Simulation summary

## elpasolite K₂LiAlH₆
WC results
unit cell volume (40 atoms): 458.9 Å³
volume per atom: 11.47 Å³

## orthorhombic Hf₂ZrCrN₄ (hafnium zirconium chromium nitride) (Pmmm)
MS1 results
unit cell volume (8 atoms): 88.70 Å³
volume per atom: 11.09 Å³

## Sc2BiSbO6 (R3)
PET-OMAD-S+D3(BJ) (machine-learned potential) results
cell volume (hexagonal axes): 393.7 Å³
number of formula units Z: 3

## tetragonal YCoGe (yttrium cobalt germanide) (P4/nmm)
r2SCAN results
unit cell volume: 111.5 Å³
number of formula units Z: 2